TaNbAsP in Imm2
functional: PET-OMat-S (machine-learned potential)
unit cell volume (8 atoms): 135.2 Å³

B19 WIr in Pmma
functional: LDA
unit cell volume: 58.40 Å³
number of atoms in the cell: 4
volume per atom: 14.60 Å³